First-principles data

Q: What does DFT (r2SCAN) give for NbNi2Pd (space group Pmmn, orthorhombic)?
A: The distance to the convex hull is 58 meV per atom, the cohesive energy (E_coh) is 5.24 eV atom⁻¹, the density of states at the Fermi level is 0.64 per eV per atom, the bare electronic specific heat coefficient γ is 6.04 mJ/(mol K²) and the mass density is 9.98 g/cm^3.

Q: What does DFT (r2SCAN) give for Au3In2 with 2/8 substitution of In atoms by Sn?
A: The reaction volume change ΔV/V0 (elements → compound) is 1.30 %, the formation enthalpy is -0.1948 eV/atom and the energy above competing phases is 0.0072 eV/atom.